First-principles data

Crystal, Symmetry, Theory, Result
B6Co21Hf2, No. 225, DFT (r2SCAN), mean Bader basin volume (Hf) 12.0 Å³; mean Bader basin volume (Co) 10.6 Å³; mean Bader basin volume (B) 7.6 Å³
AgBr8CsFe2, No. 147, r²SCAN+U+rVV10, mean Bader basin volume (Cs) 38.8 Å³; mean Bader basin volume (Ag) 19.5 Å³; mean Bader basin volume (Fe) 12.6 Å³; mean Bader basin volume (Br) 36.6 Å³
O3Sn2Sr, No. 54, r²SCAN+rVV10, mean Bader basin volume (Sr) 17.3 Å³; mean Bader basin volume (Sn) 31.1 Å³; mean Bader basin volume (O) 17.0 Å³
Ca2Pd5Pt5, No. 47, DFT (r2SCAN), mean Bader basin volume (Ca) 13.5 Å³; mean Bader basin volume (Pd) 17.4 Å³; mean Bader basin volume (Pt) 20.4 Å³
C12H14Cl2N2Zn, C2/c, r²SCAN+rVV10, mean Bader basin volume (N) 12.8 Å³; mean Bader basin volume (H) 5.8 Å³; mean Bader basin volume (Zn) 12.0 Å³; mean Bader basin volume (C) 11.1 Å³; mean Bader basin volume (Cl) 32.6 Å³
CaGa3Ni, No. 107, DFT (r2SCAN), mean Bader basin volume (Ca) 13.8 Å³; mean Bader basin volume (Ni) 17.4 Å³; mean Bader basin volume (Ga) 19.4 Å³
AlNiTe, No. 160, r²SCAN+rVV10, mean Bader basin volume (Ni) 16.4 Å³; mean Bader basin volume (Al) 6.6 Å³; mean Bader basin volume (Te) 35.8 Å³
URuAl, P-62m, DFT (r2SCAN), mean Bader basin volume (U) 20.5 Å³; mean Bader basin volume (Ru) 25.6 Å³; mean Bader basin volume (Al) 9.1 Å³